Computed values

## tetragonal Al$_{3}$As$_{5}$Ga$_{2}$ in I$\bar{4}$m2, no. 119
DFT (PBEsol) results
unit cell volume: 455.4 Å³
number of formula units Z: 2
volume per atom: 22.77 Å³

## GaAl5N5Sb in R3
PET-OMAD-S (machine-learned potential) results
unit cell volume (hexagonal axes, Z = 3): 463.6 Å³

## hexagonal CHf in P6$_{3}$/mmc, no. 194
MACE-MPA-0 (machine-learned potential) results
unit cell volume (4 atoms): 56.99 Å³
volume per atom: 14.25 Å³

## rhombohedral Cd$_{2}$RuZn$_{3}$ in R$\bar{3}$m, no. 166
hybrid DFT (HSE06) results
unit cell volume (hexagonal axes): 294.8 Å³
number of atoms in the cell: 18

## tetragonal In$_{2}$NSb in P$\bar{4}$m2, no. 115
PW91 results
unit cell volume: 98.33 Å³
number of atoms in the cell: 4

## cubic SiTe$_{8}$V$_{4}$ in F$\bar{4}$3m, no. 216
PET-OMat-S (machine-learned potential) results
unit cell volume: 1328 Å³
number of formula units Z: 4
volume per atom: 25.54 Å³

## Ga3AlN4 in Pm
PBE+D3 results
unit cell volume (8 atoms): 91.19 Å³

## ZrOSe in P-4m2
PET-MAD-S 1.6 (machine-learned potential) results
unit cell volume (Z = 2): 133.6 Å³

## BeZn6Se7 in R3m
hybrid DFT (HSE06) results
unit cell volume (hexagonal axes, 42 atoms): 936.3 Å³
volume per atom: 22.29 Å³

## AsSBr in P21/m
HSE06+D3 results
unit cell volume: 157.0 Å³
number of atoms in the cell: 6

## trigonal Cs$_{2}$O$_{6}$PdTe in P$\bar{3}$m1, no. 164
r2SCAN-L results
unit cell volume: 191.3 Å³
number of formula units Z: 1

## cubic Cl$_{3}$HNa$_{4}$ in Pm$\bar{3}$m, no. 221
PET-OMAD-S (machine-learned potential) results
unit cell volume (Z = 1): 167.2 Å³

## orthorhombic CuLa$_{2}$PdZn$_{4}$ in Amm2, no. 38
DFT (r2SCAN) results
unit cell volume: 311.4 Å³
number of formula units Z: 2

## orthorhombic GeO$_{6}$Si$_{2}$ in C222, no. 21
optB88-vdW results
unit cell volume (18 atoms): 264.2 Å³

## BaGa3Si in I4mm
DFT (r2SCAN) results
unit cell volume (Z = 2): 219.0 Å³

## rhombohedral Bi$_{2}$InO$_{6}$Sc in R3, no. 146
SevenNet-l3i5 (machine-learned potential) results
unit cell volume (hexagonal axes, 30 atoms): 433.4 Å³